Q: What does r2SCAN meta-GGA give for La2W3O12 [C2/c]?
A: The heat capacity at constant volume (50 K) is 75 J/(mol K), the heat capacity at constant volume (100 K) is 162 J/(mol K), the heat capacity at constant volume (200 K) is 264 J/(mol K), the heat capacity at constant volume (298 K) is 318 J/(mol K), the heat capacity at constant volume (600 K) is 388 J/(mol K) and the heat capacity at constant volume (1000 K) is 410 J/(mol K).

Task: estimate the r2SCAN meta-GGA result for CuGaSSe [Cc].
Answer: heat capacity at constant volume (50 K) 28.8 J/(mol K), heat capacity at constant volume (100 K) 58.4 J/(mol K), heat capacity at constant volume (200 K) 84.0 J/(mol K), heat capacity at constant volume (298 K) 92.0 J/(mol K), heat capacity at constant volume (600 K) 97.6 J/(mol K) and heat capacity at constant volume (1000 K) 99.2 J/(mol K)

Task: estimate the r2SCAN meta-GGA result for AmCdHg2 [Fm-3m].
Answer: cohesive energy 1.45 eV atom⁻¹, total DOS at the Fermi energy 0.50 per eV per atom, Sommerfeld parameter γ from the bare DOS at E_F 4.76 mJ/(mol K²), theoretical density 12.9 g/cm³ and formation energy per atom including spin-orbit coupling -0.416 eV atom⁻¹

Q: What does r2SCAN meta-GGA give for O2ScY [R-3m]?
A: The E_above_hull is 68 meV per atom, the cohesive energy is 6.62 eV atom⁻¹, the total DOS at the Fermi energy is 0.16 per eV per atom, the Sommerfeld parameter γ from the bare DOS at E_F is 1.48 mJ/(mol K²) and the theoretical density is 4.12 g/cm³.

Task: estimate the PET-OMAD, anharmonic (SCPH), at 300 K, on a structure that the potential relaxed and DFT didn't result for Al2C3Zr5 [R-3m] (temperature: 300).
Answer: equilibrium volume at 300 K (SCPH, MLIP) 16.28 Å3/atom and lattice vibrational entropy at T = 300 K (SCPH, ML force field) 226 J/(mol K)

Q: What does r2SCAN meta-GGA give for CSTi3 [Cmcm]?
A: The E_above_hull is 0.0 meV per atom, the cohesive energy is 6.09 eV atom⁻¹, the total DOS at the Fermi energy is 0.43 per eV per atom, the Sommerfeld parameter γ from the bare DOS at E_F is 5.10 mJ/(mol K²) and the theoretical density is 4.83 g/cm³.

Q: What does r2SCAN meta-GGA give for IrPt9Rh2 [P4/mmm]?
A: The E_above_hull is 38 meV per atom, the cohesive energy is 5.74 eV atom⁻¹, the total DOS at the Fermi energy is 1.68 per eV per atom, the Sommerfeld parameter γ from the bare DOS at E_F is 47.5 mJ/(mol K²), the theoretical density is 19.94 g/cm³ and the formation energy per atom including spin-orbit coupling is 0.014 eV atom⁻¹.

Task: estimate the r2SCAN meta-GGA result for La2MgRuO6 [R-3].
Answer: heat capacity at constant volume (50 K) 37 J/(mol K), heat capacity at constant volume (100 K) 89 J/(mol K), heat capacity at constant volume (200 K) 163 J/(mol K), heat capacity at constant volume (298 K) 200 J/(mol K), heat capacity at constant volume (600 K) 235 J/(mol K) and heat capacity at constant volume (1000 K) 244 J/(mol K)

Q: What does r2SCAN meta-GGA give for EuS3Zr [Pnma]?
A: The E_above_hull is 0.0 meV per atom, the cohesive energy is 5.44 eV atom⁻¹, the total DOS at the Fermi energy is 0.45 per eV per atom, the Sommerfeld parameter γ from the bare DOS at E_F is 5.25 mJ/(mol K²) and the theoretical density is 5.09 g/cm³.

Q: What does r2SCAN meta-GGA give for AlGe2Ni8 [Immm]?
A: The E_above_hull is 48 meV per atom, the cohesive energy is 4.69 eV atom⁻¹, the total DOS at the Fermi energy is 0.51 per eV per atom, the Sommerfeld parameter γ from the bare DOS at E_F is 13.1 mJ/(mol K²) and the theoretical density is 8.39 g/cm³.

Task: estimate the r²SCAN+rVV10 result for AgBiIn [Immm].
Answer: E_above_hull 105 meV per atom, cohesive energy 2.73 eV atom⁻¹, total DOS at the Fermi energy 0.42 per eV per atom, Sommerfeld parameter γ from the bare DOS at E_F 2.94 mJ/(mol K²), theoretical density 9.79 g/cm³ and formation energy per atom including spin-orbit coupling 0.059 eV atom⁻¹

Task: estimate the r2SCAN meta-GGA result for tetragonal YOCl [P4/nmm].
Answer: heat capacity at constant volume (50 K) 13.8 J/(mol K), heat capacity at constant volume (100 K) 34.2 J/(mol K), heat capacity at constant volume (200 K) 55.2 J/(mol K), heat capacity at constant volume (298 K) 63.9 J/(mol K), heat capacity at constant volume (600 K) 71.7 J/(mol K) and heat capacity at constant volume (1000 K) 73.8 J/(mol K)

Task: estimate the r2SCAN meta-GGA result for Ga3IrMg3 [C2/m].
Answer: E_above_hull 66 meV per atom, cohesive energy 3.28 eV atom⁻¹, total DOS at the Fermi energy 0.34 per eV per atom, Sommerfeld parameter γ from the bare DOS at E_F 5.60 mJ/(mol K²), theoretical density 6.07 g/cm³ and formation energy per atom including spin-orbit coupling -0.305 eV atom⁻¹

Q: What does PET-OMAD-S (machine-learned potential) give for zinc blende MgSe [F-43m] (at p = 1.5 GPa)?
A: The directionally averaged linear coefficient of thermal expansion (CTE) at 300 K is 3.083 ppm/K, the macroscopic Grüneisen parameter at 300 K is 0.324, the heat capacity C_p at 300 K is 45.90 J/(mol K) and the entropy at 298.15 K is 69.04 J/(mol K).
Experiment gives MgSe (phase not stated) at ambient pressure a standard entropy of 62.8 J/(mol K) (298 K). Experiment gives MgSe (rock salt, Fm-3m) at ambient pressure a heat capacity of 47.98 J/(mol K) (298 K).

Task: estimate the a learned potential, harmonic, at constant volume, on a structure that the potential relaxed and DFT didn't result for Sr2Co(BO3)2 [C2/m].
Answer: harmonic heat capacity at 298 K by a learned potential 187 J/(mol K)

Task: estimate the r2SCAN meta-GGA result for Ti5Ni7 [P-3m1].
Answer: E_above_hull 82 meV per atom, cohesive energy 5.01 eV atom⁻¹, total DOS at the Fermi energy 0.80 per eV per atom, Sommerfeld parameter γ from the bare DOS at E_F 22.7 mJ/(mol K²) and theoretical density 7.03 g/cm³